Simulation summary

We ran r²SCAN+rVV10 shifted to the HSE06 gap on Cs3Ba2PaS6 (cesium barium protactinium sulfide) [#12] and found that its direct optical absorption onset E_onset at 1 μm⁻¹ is 3.61 eV, its calculated absorption onset energy minus bandgap is 0.25 eV, its direct optical absorption onset E_onset at 10 μm⁻¹ is 3.69 eV, its direct absorption coefficient at 589 nm is 0.00 per μm and its ideal PCE at 0.5 μm absorber thickness (direct transitions only) is 1.0 %.

We ran r²SCAN shifted to the HSE06 gap on Ca2PbUO6 [R3] and found that its direct optical absorption onset E_onset at 1 μm⁻¹ is 3.15 eV, its calculated absorption onset energy minus bandgap is 0.02 eV, its direct optical absorption onset E_onset at 10 μm⁻¹ is 3.87 eV, its direct absorption coefficient at 589 nm is 0.00 per μm and its ideal PCE at 0.5 μm absorber thickness (direct transitions only) is 1.8 %.

When Na2SnTeO6 [#14] is calculated with r²SCAN shifted to the HSE06 gap, the direct optical absorption onset E_onset at 1 μm⁻¹ is 3.71 eV, the calculated absorption onset energy minus bandgap is 0.71 eV, the direct optical absorption onset E_onset at 10 μm⁻¹ is 4.03 eV, the direct absorption coefficient at 589 nm is 0.00 per μm and the ideal PCE at 0.5 μm absorber thickness (direct transitions only) is 0.7 %.

When CaPb2UO6 [P21/c] is calculated with r²SCAN shifted to the HSE06 gap, the direct optical absorption onset E_onset at 1 μm⁻¹ is 3.45 eV, the calculated absorption onset energy minus bandgap is 0.15 eV, the direct optical absorption onset E_onset at 10 μm⁻¹ is 4.41 eV, the direct absorption coefficient at 589 nm is 0.00 per μm and the ideal PCE at 0.5 μm absorber thickness (direct transitions only) is 1.5 %.